Simulation summary

r2SCAN+rVV10 gives HI (C2/c, monoclinic) a distance to the next valence band of 0.27 eV. r2SCAN+rVV10 gives Li2TlScCl6 (R-3, rhombohedral) a distance to the next valence band of 0.45 eV. DFT (r2SCAN) predicts that Rb2Li3F5 (Ibam, orthorhombic) has a distance to the next valence band of 0.00 eV. DFT (r2SCAN) gives MgHfO3 (R-3, rhombohedral) a distance to the next valence band of 0.00 eV. r2SCAN+rVV10 predicts that Ag2TeS (P1) has a distance to the next valence band of 0.56 eV. DFT (r2SCAN) predicts that Li4Sr3P4 (Immm, orthorhombic) has a distance to the next valence band of 0.14 eV. DFT (r2SCAN) predicts that Ca2TmPaO6 (R3) has a distance to the next valence band of 0.05 eV. r2SCAN+rVV10 predicts that Rb3OBr (Pm-3m) has a distance to the next valence band of 0.00 eV.